{"formula": "NbAlInTe5", "sg": "P21/c", "xc": "r2SCAN+rVV10", "total magnetic moment [μB/formula unit]": 0.00}
{"formula": "GaSr2AsN", "sg": "P21/m", "xc": "r²SCAN", "total magnetic moment [μB/formula unit]": 0.39}
{"formula": "CsFeF6", "sg": "R-3", "xc": "MS1", "remark": "other calculations of this phase find no net moment", "total magnetic moment [μB/formula unit]": 3.00}
{"formula": "AlMg2AgS4", "sg": "Pmn21", "xc": "HSE06+D3", "total magnetic moment [μB/formula unit]": 0.00}
{"formula": "Pb5Cs4", "sg": "I4", "xc": "r²SCAN", "total magnetic moment [μB/formula unit]": 0.00}
{"formula": "AlOsTa2", "sg": "Fm-3m", "xc": "r²SCAN", "total magnetic moment [μB/formula unit]": 0.00}
{"formula": "ferrous oxide (FeO)", "sg": "I41/acd", "xc": "r2SCAN+U", "total magnetic moment [μB/formula unit]": 0.00}
{"formula": "Al8Fe3", "sg": "C2/c", "xc": "r²SCAN", "total magnetic moment [μB/formula unit]": 0.00}